| Compound | Symmetry | Method | Result |
|---|---|---|---|
| MoNS | P63/mmc | r2SCAN+rVV10 | cell volume V 162.0 Å³; number of formula units Z 4 |
| PbSi3Sn4 | R3m | MS2 | cell volume V (hexagonal axes) 707.5 Å³; number of atoms in the cell 24 |
| C6H8BrN | Pnma | r2SCAN+rVV10 | cell volume V 655.4 Å³; number of formula units Z 4; volume per atom 10.24 Å³ |
| 2H-aluminum nitride | - | PET-OMat-S (machine-learned potential) | cell volume V (4 atoms) 42.53 Å³; volume per atom 10.63 Å³ |
| Re5S6Se4 | Cm | r2SCAN+D3(BJ) | cell volume V 567.2 Å³; number of formula units Z 2 |
| calcium zirconate | R3c | r²SCAN | cell volume V (hexagonal axes) 397.5 Å³; number of atoms in the cell 30 |
| CoPt | Pm-3m | GGA-PBE | cell volume V 27.33 Å³; number of formula units Z 1; volume per atom 13.67 Å³ |
| CuRuTa2 | P4/mmm | r²SCAN | cell volume V (12 atoms) 183.7 Å³ |
| B12GePb | P4/mmm | PET-MAD-S 1.6 (machine-learned potential) | cell volume V 143.0 Å³; number of formula units Z 1 |
| Ti3AlN | Pm-3m | GGA-PBE | cell volume V (5 atoms) 70.33 Å³ |
| Mo3TaTi2 | P4/mmm | PET-MAD-S 1.6 (machine-learned potential) | cell volume V (Z = 1) 97.44 Å³ |
| AlCdSbTe | R3m | SevenNet-l3i5 (machine-learned potential) | cell volume V (hexagonal axes) 395.5 Å³; number of formula units Z 3 |
| ordered Sn0.125Si0.875 | P-43m | SevenNet-l3i5 (machine-learned potential) | cell volume V 176.4 Å³; number of atoms in the cell 8 |
| CdHgSSe | R3m | r²SCAN | cell volume V (hexagonal axes) 660.3 Å³; number of formula units Z 6 |
| Gd2CrS4 | I-42d | GGA-PBE | cell volume V (28 atoms) 691.0 Å³; volume per atom 24.68 Å³ |
| F6KRbTc | P-31c | r²SCAN | cell volume V 317.7 Å³; number of atoms in the cell 18 |